1. HfTiSi2 (Pmmn): DFT-PBE unit cell volume (8 atoms) 131.1 Å³
2. Au5Ge (C2/m): HISS (remark: doubtful: it relaxed to a cell whose proportions differ from the given one's by over 8%) unit cell volume (12 atoms) 210.5 Å³
3. rock-salt SnTe (Fm-3m): DFT-PBEsol unit cell volume (Z = 4) 248.5 Å³
4. YInO3 (R3c): DFT-PBE cell volume V (hexagonal axes, Z = 6) 418.5 Å³, volume per atom 13.95 Å³
5. In2Ga2SSe3 (Pm): rVV10 volume of the conventional unit cell (8 atoms) 217.9 Å³
6. YAlN2 (P-4m2): DFT-PBEsol conventional cell volume (Z = 1) 55.46 Å³, volume per atom 13.86 Å³
7. HfPt2Se3Te3 (P3m1): HSE06+D3(BJ) unit cell volume 202.3 Å³, number of atoms in the cell 9, volume per atom 22.47 Å³
8. Pb6S5Se (P-3m1): CHGNet 0.3.0 (machine-learned potential) volume of the unit cell 331.7 Å³, number of formula units Z 1
9. Hf3Zr2TiC3N3 (P31m): PET-OMAD-S (machine-learned potential) unit cell volume 139.8 Å³, number of formula units Z 1, volume per atom 11.65 Å³
10. TiCo5 (F-43m): DFT (LDA) unit cell volume (24 atoms) 264.4 Å³, volume per atom 11.02 Å³
11. ErCoSi (Pnma): DFT-r2SCAN cell volume (12 atoms) 194.4 Å³, volume per atom 16.20 Å³
12. Sn2TiS4Se2 (C2/m): vdW-DF-C09 unit-cell volume (18 atoms) 406.7 Å³, volume per atom 22.60 Å³
13. Sc5Mg5Ag2 (C2/m): DFT-r2SCAN unit-cell volume (Z = 2) 539.0 Å³
14. ScAlO3 (C2/m): DFT-r2SCAN unit cell volume (20 atoms) 224.6 Å³
15. PbSiGe6 (I-4): DFT (LDA) unit cell volume 369.9 Å³, number of atoms in the cell 16
16. HfZrS4 (P21/m): PET-OMAD-S (machine-learned potential) unit cell volume 232.1 Å³, number of formula units Z 2
17. NbNiAs (P-62m): DFT-PBEsol unit cell volume (9 atoms) 125.5 Å³
18. TiW5Cr6 (Immm): DFT-r2SCAN unit cell volume 327.8 Å³, number of formula units Z 2
19. Li2AuPtCd4 (R3m): DFT-PBE unit cell volume (hexagonal axes) 437.9 Å³, number of formula units Z 3
20. K2LaBiS4 (P2/m): SevenNet-l3i5 (machine-learned potential) volume of the unit cell (8 atoms) 229.5 Å³
21. NaCsTa2S4 (P-3m1): DFT-r2SCAN cell volume V 159.9 Å³, number of formula units Z 1
22. La2YCo2B2N3 (I4/mmm): DFT-r2SCAN volume of the unit cell 263.8 Å³, number of formula units Z 2
23. LiAl5S4Se4 (P-42m): DFT-r2SCAN unit-cell volume 317.7 Å³, number of formula units Z 1
24. In3GaScN5 (R3m): DFT-PBE unit cell volume (hexagonal axes) 448.8 Å³, number of atoms in the cell 30, volume per atom 14.96 Å³
25. CuCd2GaTeS3 (Cm): DFT-r2SCAN volume of the unit cell (16 atoms) 383.3 Å³
26. Ti3S5O (P31m): HSE06+D3(BJ) cell volume 156.1 Å³, number of atoms in the cell 9
27. Ti3MoAl2 (P4/mmm): DFT-r2SCAN unit cell volume (Z = 1) 96.40 Å³
28. K2ZrAs2O6 (R-3m): DFT-r2SCAN volume of the unit cell (hexagonal axes, 33 atoms) 519.4 Å³
29. HfTi2C3 (P-3m1): DFT-r2SCAN conventional cell volume 65.63 Å³, number of atoms in the cell 6
30. La2AcPo3 (Immm): DFT-r2SCAN unit cell volume (12 atoms) 455.2 Å³
31. CrVO3 (R-3): r2SCAN+U cell volume V (hexagonal axes) 297.9 Å³, number of formula units Z 6
32. Nb7Au (Im-3m): DFT-PBEsol cell volume 276.1 Å³, number of formula units Z 2, volume per atom 17.25 Å³